{"formula": "FrLuPo2", "sg": "R-3m", "xc": "hybrid DFT (HSE06)", "calculated direct gap E_g^dir [eV]": 1.56, "calculated E_g^SOC [eV]": 0.64, "calculated minimum direct band gap with spin-orbit coupling [eV]": 0.64}
{"formula": "monoclinic Bi3CrSe6", "sg": "#11", "xc": "r²SCAN+rVV10", "calculated direct gap E_g^dir [eV]": 0.83, "calculated E_g^SOC [eV]": 0.22}
{"formula": "tetragonal Ba3In2F12", "sg": "#127", "xc": "GW (G0W0@r²SCAN)", "calculated direct gap E_g^dir [eV]": 8.90, "spectral weight of the quasiparticle peak at the VBM": 0.79, "Z_CBM": 0.87, "calculated E_g^SOC [eV]": 8.89, "calculated minimum direct band gap with spin-orbit coupling [eV]": 8.89}
{"formula": "rhombohedral LiPd2S3", "sg": "#166", "xc": "r²SCAN+rVV10", "calculated direct gap E_g^dir [eV]": 0.63}
{"formula": "triclinic C12H13O9Rb", "sg": "#2", "xc": "hybrid DFT (HSE06)", "calculated direct gap E_g^dir [eV]": 5.55, "calculated E_g^SOC [eV]": 5.52}
{"formula": "monoclinic Nd3IrO7", "sg": "#6", "xc": "DFT (r2SCAN)", "remark": "4f levels left out", "calculated direct gap E_g^dir [eV]": 0.33, "calculated E_g^SOC [eV]": 0.27}
{"formula": "ε-VO(PO4)", "sg": "#9", "xc": "hybrid DFT (HSE06)", "calculated direct gap E_g^dir [eV]": 3.33}
{"formula": "monoclinic Rb3PmSm2S6", "sg": "#12", "xc": "hybrid DFT (HSE06)", "remark": "4f levels left out", "calculated direct gap E_g^dir [eV]": 3.47}